Formula & Symmetry & Functional & Result \\
\hline
GeIrSe & P21 & r2SCAN meta-GGA & conventional cell volume 216.6 Å³; number of formula units Z 4 \\
CrTiP & P-62m, #189 & DFT (PBE) & cell volume V 115.1 Å³; number of atoms in the cell 9; volume per atom 12.79 Å³ \\